Calculated properties

With r2SCAN, we obtain for C₂PSbTa₄ (P6̄m2) an average partial charge on tantalum by Bader partitioning of 1.56 e, an average partial charge on carbon by Bader partitioning of -2.01 e, an average partial charge on antimony by Bader partitioning of -0.84 e and an average partial charge on phosphorus by Bader partitioning of -1.39 e.

Calculations on Mn2ZnN (R3m) with r2SCAN yield an average partial charge on manganese by Bader partitioning of 0.91 e, an average partial charge on zinc by Bader partitioning of -0.25 e and an average partial charge on nitrogen by Bader partitioning of -1.58 e.

With r²SCAN+rVV10, we obtain for C₇H₅Cl₂N₃ (P1̄) an average partial charge on carbon by Bader partitioning of 0.46 e, an average partial charge on nitrogen by Bader partitioning of -1.29 e and an average partial charge on chlorine by Bader partitioning of -0.20 e.

Calculations on CuNaTe₂Tl₂ (Ibam) with r²SCAN+rVV10 yield an average partial charge on sodium by Bader partitioning of 0.82 e, an average partial charge on thallium by Bader partitioning of 0.37 e, an average partial charge on copper by Bader partitioning of 0.21 e and an average partial charge on tellurium by Bader partitioning of -0.89 e.

Calculations on PtRuTi (Amm2) with r2SCAN yield an average partial charge on titanium by Bader partitioning of 1.53 e, an average partial charge on ruthenium by Bader partitioning of -0.46 e and an average partial charge on platinum by Bader partitioning of -1.07 e.

Calculations on Y2GaAlGe (Pmmn) with r2SCAN yield an average partial charge on yttrium by Bader partitioning of 1.62 e, an average partial charge on gallium by Bader partitioning of -1.87 e, an average partial charge on aluminum by Bader partitioning of 0.83 e and an average partial charge on germanium by Bader partitioning of -2.20 e.

With r²SCAN+rVV10, we obtain for AsSe₂ (P2₁) an average partial charge on arsenic by Bader partitioning of 0.57 e and an average partial charge on selenium by Bader partitioning of -0.28 e.

With r2SCAN, we obtain for Au₄BaIn (C2/m) an average partial charge on barium by Bader partitioning of 1.39 e, an average partial charge on gold by Bader partitioning of -0.51 e and an average partial charge on indium by Bader partitioning of 0.66 e.

With r2SCAN, we obtain for Ho2Ti2O7 (Fd-3m) an average partial charge on holmium by Bader partitioning of 2.23 e, an average partial charge on titanium by Bader partitioning of 2.39 e and an average partial charge on oxygen by Bader partitioning of -1.32 e.

With r²SCAN+rVV10, we obtain for MnTaS4 (P2/m) an average partial charge on manganese by Bader partitioning of 1.33 e, an average partial charge on tantalum by Bader partitioning of 2.17 e and an average partial charge on sulfur by Bader partitioning of -0.87 e.

With r2SCAN, we obtain for Co₃RhSc₂ (P6₃/mmc) an average partial charge on scandium by Bader partitioning of 1.52 e, an average partial charge on cobalt by Bader partitioning of -0.56 e and an average partial charge on rhodium by Bader partitioning of -1.36 e.

With r2SCAN, we obtain for Y3Mg3IrZn2 (P-62m) an average partial charge on yttrium by Bader partitioning of 1.53 e, an average partial charge on magnesium by Bader partitioning of 1.35 e, an average partial charge on iridium by Bader partitioning of -4.02 e and an average partial charge on zinc by Bader partitioning of -2.31 e.